Simulation summary

* Er<sub>2</sub>GeFe<sub>2</sub>S<sub>7</sub> in P-42<sub>1</sub>m: PBE cell volume V (Z = 2) 521.0 Å³
* Ca<sub>5</sub>PdCd<sub>4</sub> in P4/mmm: LDA unit-cell volume (10 atoms) 241.0 Å³, volume per atom 24.10 Å³